Calculated properties

- MgCdZn2S4 (P-42m): DFT-r2SCAN volume of the conventional unit cell 173.6 Å³, number of formula units Z 1, volume per atom 21.69 Å³
- hexagonal BaIrTe (P-6m2): DFT-PBEsol volume of the unit cell 83.29 Å³, number of atoms in the cell 3
- La2InGa (P4/mmm): DFT-r2SCAN unit-cell volume 115.5 Å³, number of formula units Z 1
- monoclinic GaBiO2 (C2/m): DFT-PBEsol conventional cell volume 115.5 Å³, number of formula units Z 2, volume per atom 14.43 Å³
- ZrSi6C7 (I-4m2): PET-OMat-S (machine-learned potential) cell volume V 315.7 Å³, number of formula units Z 2
- rhombohedral RbBiS2 (R-3m): r²SCAN+rVV10 unit-cell volume (hexagonal axes) 340.1 Å³, number of atoms in the cell 12
- orthorhombic Sc6ZrNb (Pmm2): MACE-MPA-0 (machine-learned potential) conventional cell volume (8 atoms) 179.7 Å³, volume per atom 22.46 Å³
- Th2TiNbSb2 (Immm): DFT-r2SCAN unit cell volume 304.2 Å³, number of formula units Z 2
- NbMn6Al6Si8 (C2): DFT-r2SCAN unit cell volume (42 atoms) 539.3 Å³
- rhombohedral Ta2Nb2C3 (R-3m): DFT-r2SCAN conventional cell volume (hexagonal axes) 260.4 Å³, number of formula units Z 3
- triclinic LiNi2CrO4 (P-1): r²SCAN+U unit cell volume 143.2 Å³, number of formula units Z 2
- YTlSe2 (R-3m): PET-OMAD-S (machine-learned potential) unit cell volume (hexagonal axes) 333.4 Å³, number of atoms in the cell 12, volume per atom 27.78 Å³